First-principles data

With HSE06+SOC, we obtain for holes in 2H-S2Sn a Seebeck coefficient at 300 K (doping 1e+18 per cm³) of 718 μV/K, a Seebeck coefficient at 300 K (doping 1e+19 per cm³) of 520 μV/K, a Seebeck coefficient at 300 K (doping 1e+20 per cm³) of 323 μV/K and a Seebeck coefficient at 300 K (doping 1e+21 per cm³) of 144 μV/K.

With the study of adsorption in HSE06+D4 (starting from r²SCAN's structures), we obtain for the (001) surface of CuLiZn4 (Amm2) an adsorption energy of H by HSE06+D4 of -0.28 eV, an adsorption energy of CO by HSE06+D4 of -0.72 eV and an adsorption energy of H less that of CO by HSE06+D4 of 0.44 eV.

Calculations on MnNi2Te6 (C2/m) with r²SCAN+rVV10 yield a sizes of spin moments (with spin-orbit coupling, Mn) of 3.64 μB.

With DFT-r2SCAN, we obtain for a neutral Se vacancy in La4Si2O7Se3 (I41/amd) (site 4a at 0 0.75 0.12, Se-rich) a unrelaxed formation energy of 4.48 eV and a change of net moment of 0.0 μB.

With optPBE-vdW, we obtain for Bi_Ge in Cu2GeS3 (Imm2) (substituted fraction x = 1/5) a density of states within about 0.4 eV of the Fermi level of 0.305 states/eV per atom.

With vdW-DF-cx, we obtain for the (001) surface of Au2CaMg4 (P4_2/mnm) (film thickness 11.1 Å) a computed band gap of 0.0 eV.

Calculations on beta-Al2O4Sr (P6_3) with DFT-r2SCAN yield a bulk over shear modulus of 1.90, a longitudinal sound speed of 6.50 km/s, a transverse sound speed of 3.61 km/s, a mean sound speed of 4.02 km/s, a Debye temperature of 500 K and a minimum lattice thermal conductivity of 1.3 W/(m K).

Calculations on Mg2Ni3O6 (C2) with r²SCAN+U yield a density of 5.05 g/cm³ and an energy above competing phases of 81 meV/atom.

With DFT-r2SCAN, we obtain for Ta2RuPd (P4/mmm) a permittivity at 633 nm (ε1) of 0.41 and a permittivity at 633 nm (ε2) of 28.

With r²SCAN+rVV10, we obtain for AlGaMgS4 (I-4) a density of 2.71 g/cm³, an energy above competing phases of 19 meV/atom and a cohesive energy of 4.22 eV/atom.

With r²SCAN+SOC, we obtain for electrons in O13P4Sr3 (P-1) a highest power factor over relaxation time (300 K) of 2.9 ×10¹⁰ W/(m K² s), a highest power factor over relaxation time (600 K) of 8.1 ×10¹⁰ W/(m K² s) and a highest power factor over relaxation time (900 K) of 14 ×10¹⁰ W/(m K² s).

Calculations on HSiTe (C2/m) with r²SCAN+rVV10 yield an electrons per atom (filled shells, Si 3p) of 2.6, an electrons per atom (filled shells, H 1s) of 1.0, a band centre from the valence band top (filled shells, H 1s) of -5.03 eV, an electrons per atom (filled shells, Te 5s) of 1.8, a band centre from the valence band top (filled shells, Te 5s) of -10.73 eV and an electrons per atom (filled shells, Te 5p) of 4.3.

With DFT-r2SCAN, we obtain for MgNiRhZn (F-43m) a states at the Fermi level of 0.41 per eV per atom.

Calculations on S0.4Te0.37Ge0.13P0.1 glass with r²SCAN with HSE06's shift (remark: a learned potential made the glass; this method failed a lab check: Tauc gap, between like materials) yield a computed Tauc gap of 1.02 eV.

Calculations on the Fm-3m RbCl (110)/F-43m SiC (110) interface with r²SCAN+rVV10 yield a work of separation of 0.61 J/m², a shortest distance across of 2.27 Å and an interface dipole of -2.89 eV.

Calculations on the (001) surface of YAu3Si2 (C2/m) (ending in Au over Au and Si) with DFT-r2SCAN yield a tensile surface stress averaged over directions of -0.6 N/m.

Calculations on AgAu2La4Pd (R-3m) with DFT-r2SCAN yield a reflectance (450 nm) of 43 %, a reflectance (550 nm) of 58 %, a reflectance (633 nm) of 51 % and a reflectance (650 nm) of 50 %.

With DFT-r2SCAN, we obtain for GeLaNi2P (I4mm) a bulk modulus of 118 GPa.

Calculations on CaLa2S4Y (P2/m) with DFT-r2SCAN yield a permittivity at 633 nm (ε1) of -1.1 and a permittivity at 633 nm (ε2) of 1.9.

With DFT-r2SCAN, we obtain for Y4SbPS2 (P2/m) a width of hyperbolic range of 0.00 eV and a mean interband ε2 from 800 to 2500 nm of 7.0.

With DFT-r2SCAN, we obtain for Al8EuFe4 (I4/mmm) a mean on site force constant (Eu) of 138 N/m, a mean on site force constant (Fe) of 157 N/m and a mean on site force constant (Al) of 121 N/m.

Calculations on Na2NpI6 (R-3) with r²SCAN+rVV10 yield a distance to the next valence band of its spin of 0.00 eV.

Calculations on Au2PtZn4 (Cmmm) with DFT-r2SCAN yield a bulk modulus of 128 GPa.

With DFT-r2SCAN, we obtain for Ba5Cu2 (C2/c) a net magnetic moment of 0.1 μB/atom.

Calculations on O7SbY3 (Cmcm) with DFT-r2SCAN yield an energy above hull of 0.0 meV/atom, a cohesive energy of 6.41 eV/atom, a density of 5.72 g/cm³ and a formation energy with spin-orbit coupling of -3.244 eV/atom.

Calculations on FeO4Os (I4_1md) with r²SCAN+U shifted to the HSE06 gap yield a refractive index at 589 nm (across c) of 3.83 and a refractive index at 589 nm (along c) of 3.48.

With DFT-HSE06, we obtain for C9H12O4 (P-1) a computed least direct gap of 4.74 eV and a computed band gap with spin-orbit coupling of 4.67 eV.

Calculations on C7H7N3O2S (P-1) with r²SCAN+rVV10 yield a mean electron effective mass of 4.90 m_e.

With r²SCAN+rVV10, we obtain for C22H8I2O2 (P2_1/c) a formation energy of 0.0 eV/atom.

With r²SCAN with HSE06 band edges, we obtain for Vac_Sb in double perovskite Ba2DyO6Sb (optimal growth conditions for forming the defect) a formation energy with Fermi level at valence band top (charge -4) of 15.80 eV and a formation energy with Fermi level at valence band top (charge -5) of 18.36 eV.

Calculations on Cr2O4Ti (I4_1/amd) with DFT-HSE06 yield a computed band gap of 2.8 eV.

With r²SCAN+U, we obtain for BaMo2O14P4 (C2/c) an elastic constant (C44) of 26.4 GPa, an elastic constant (C55) of 64.0 GPa, an elastic constant (C66) of 43.3 GPa, an elastic constant (C15) of -3.3 GPa, an elastic constant (C25) of 16.0 GPa and an elastic constant (C35) of 21.0 GPa.